First-principles data

HSEsol run on defect chalcopyrite CdAl2Se4 (space group I-4) finished: formation enthalpy = -0.95 eV/atom
DFT-LDA run on anatase TiO2 (space group I41/amd) (remark: doubtful: it includes the strain energy of another functional's geometry) finished: formation enthalpy = -3.39 eV/atom [measured: formation enthalpy = -3.247 eV/atom (anatase, 298 K)]
r2SCAN meta-GGA run on La2MnGaO6 (space group C2/m) finished: formation enthalpy = -2.96 eV/atom
HSE06+D3 run on FeOCl-type ZrNI finished: formation enthalpy = -1.58 eV/atom
r2SCAN meta-GGA run on Ca2PbMoO6 (space group Pc) finished: formation enthalpy = -2.50 eV/atom
DFT (PBE) run on Cs2LiVO4 (space group F-43m) finished: formation enthalpy = -2.20 eV/atom
r2SCAN+rVV10 run on BaS (space group P63/mmc) finished: formation enthalpy = -2.38 eV/atom [measured: BaS (NaCl type (B1), Fm-3m): formation enthalpy = -2.3 eV/atom (298 K)]
r2SCAN meta-GGA run on CsKSrBr4 (space group Imma) finished: formation enthalpy = -2.15 eV/atom
r2SCAN meta-GGA run on GdYSeS (space group R3m) finished: formation enthalpy = -2.15 eV/atom
r2SCAN+U run on CaMoTeO6 (space group P-421m) finished: formation enthalpy = -2.10 eV/atom
r2SCAN meta-GGA run on wolframite-type GaNbO4 finished: formation enthalpy = -2.57 eV/atom
r2SCAN meta-GGA run on KVN2 (space group P4/nmm) finished: formation enthalpy = -0.91 eV/atom
r2SCAN+rVV10 run on RbScSe4 (space group P4/nbm) finished: formation enthalpy = -1.23 eV/atom
r2SCAN meta-GGA run on LuSc3N4 (space group R-3m) finished: formation enthalpy = -2.13 eV/atom
r2SCAN meta-GGA run on Cu3Rh4O8 (space group C2/m) finished: formation enthalpy = -0.78 eV/atom
r2SCAN meta-GGA run on Lu4MgCo2Cd2 (space group P2/m) finished: formation enthalpy = -0.21 eV/atom
PET-OMAD-S (machine-learned potential) run on Ba2PCl (space group R-3m) finished: formation enthalpy = -1.67 eV/atom
vdW-DF-cx run on Pt3Te2 (space group R-3m) finished: formation enthalpy = -0.14 eV/atom
r2SCAN+rVV10 run on Mg2PdIn2 (space group P4/mmm) finished: formation enthalpy = -0.35 eV/atom
WC run on CdZn3S4 (space group Cm) finished: formation enthalpy = -0.76 eV/atom
r2SCAN+rVV10 run on Cu2IrO3 (space group C2/m) finished: formation enthalpy = -0.65 eV/atom
r2SCAN meta-GGA run on Ti8Ni9Si2 (space group P-6m2) finished: formation enthalpy = -0.53 eV/atom
r2SCAN meta-GGA run on KBa2NPo (space group Cmcm) finished: formation enthalpy = -1.02 eV/atom
r2SCAN meta-GGA run on orthorhombic CsPbCl3 (space group Pnma) finished: formation enthalpy = -1.78 eV/atom